{"formula": "SrMgZnBi2", "sg": "P3m1", "xc": "HSE06+D3", "calculated band gap [eV]": 0.2}
{"formula": "Li3Zn2OsO6", "sg": "C2/m", "xc": "r2SCAN", "largest atomic moment [μB]": 1.40, "magnetisation [T]": 0.00, "lead of parallel spins over the best other order [meV per magnetic atom]": -48}
{"formula": "ZnTe–11% ZnSe solid solution with 10^17.3 cm⁻³ Li doping, grown at 1000 °C (anion share 0.8)", "xc": "HSE (33% exact exchange) defect and phase energies in mass action", "log10 of the solubility per cm³": 20.46, "supersaturation [eV]": -0.965}
{"formula": "ScFeF6", "sg": "R-3", "xc": "HSE06", "calculated band gap [eV]": 5.6}
{"formula": "FeThAsN", "sg": "P4/nmm", "xc": "r2SCAN", "net magnetic moment [μB per atom]": 0.0}
{"formula": "ScTaO3F2", "sg": "C2/c", "xc": "r2SCAN", "formation energy [eV per atom]": -3.5}
{"formula": "Mg3Li4O", "sg": "P-3m1", "xc": "r2SCAN", "net magnetic moment [μB per atom]": 0.0}
{"formula": "CaNi3Si2", "sg": "P6/mmm", "xc": "r2SCAN", "density [g/cm³]": 5.47, "cohesive energy [eV/atom]": 4.82, "states at Fermi level [per eV per atom]": 0.66}
{"formula": "Ag2LiCs3Te3", "sg": "P3m1", "case": "start: r²SCAN", "xc": "G0W0 from r²SCAN", "least direct gap by G0W0 from r2SCAN [eV]": 1.85, "excess of the least direct gap over the band gap by G0W0 from r2SCAN [eV]": 0.00}
{"formula": "Pb2RbCsF6", "sg": "Pmc21", "xc": "r2SCAN", "density [g/cm³]": 5.81, "cohesive energy [eV/atom]": 3.93}
{"formula": "copper(II) tetracyanonickelate", "sg": "Cmcm", "xc": "r²SCAN+rVV10", "formation energy [eV per atom]": 0.4}
{"formula": "In2TiCl6", "sg": "Fm-3m", "xc": "r²SCAN+rVV10", "density [g/cm³]": 3.59, "energy above competing phases [meV/atom]": 2, "cohesive energy [eV/atom]": 3.56}
{"formula": "Mn4CdO5", "sg": "I4/m", "case": "double counting: following, kelvin: 600", "xc": "PBEsol+DMFT at 600 K", "magnetic ions' share of the states at the poorer edge of the gap by DMFT, taken as 0 if there is no gap or a wide band sets it [%]": 0.0, "mean lasting moment of the Mn atoms by DMFT [μB]": 4.8}
{"formula": "ZnReF6", "sg": "P4/m", "case": "transition: Néel", "xc": "LDA force theorem", "Curie-Weiss temperature by the force theorem [K]": -469, "magnon bandwidth by the force theorem [meV]": 151, "magnon speed by the force theorem [km/s]": 88.0}
{"formula": "W2Nd3N6", "sg": "I4/mmm", "xc": "r2SCAN", "density [g/cm³]": 9.52, "states at Fermi level [per eV per atom]": 0.26}
{"formula": "HfCuTlS3", "sg": "Cmcm", "xc": "HSE06", "calculated least direct gap [eV]": 1.75}
{"formula": "spinel Ti2LiO4", "sg": "Fd-3m", "xc": "r2SCAN", "density [g/cm³]": 3.75, "energy above competing phases [meV/atom]": -17, "cohesive energy [eV/atom]": 6.29, "states at Fermi level [per eV per atom]": 0.28}
{"formula": "WMoGeSi", "sg": "P3m1", "xc": "PET-MAD-S 1.6 (machine-learned potential)", "formation energy [eV per atom]": -0.1}
{"formula": "Cd2Pd", "sg": "Pnma", "xc": "r2SCAN", "share of sunlight that a flat surface absorbs [%]": 25, "plasmonic quality −ε1/ε2 at 633 nm": 1.53, "reflectance at 633 nm [%]": 77, "transmittance of daylight through a film 10 nm thick [%]": 43}
{"formula": "Co3Mn2Y", "sg": "P6/mmm", "case": "transition: Curie", "xc": "PBE force theorem, Monte Carlo", "Curie temperature by the force theorem [K]": 582}
{"formula": "Au2Sr3O4Cl2", "sg": "I4/mmm", "xc": "r2SCAN", "least plasma energy over polarisations [eV]": 0.02, "share of sunlight that a flat surface absorbs [%]": 61, "plasmonic quality −ε1/ε2 at 633 nm": 0.00, "reflectance at 633 nm [%]": 11, "transmittance of daylight through a film 10 nm thick [%]": 84}
{"formula": "Li6Sb4S9", "sg": "C2/m", "xc": "HSE06", "calculated band gap [eV]": 0.8}
{"formula": "K2TeI2Cl4", "sg": "I4/m", "xc": "HSE06", "calculated band gap [eV]": 2.6}
{"formula": "GaAl2P2As", "sg": "I-4m2", "xc": "PET-MAD-S 1.6 (machine-learned potential)", "remark": "without LO-TO splitting", "highest zone-center phonon frequency [cm⁻¹]": 444}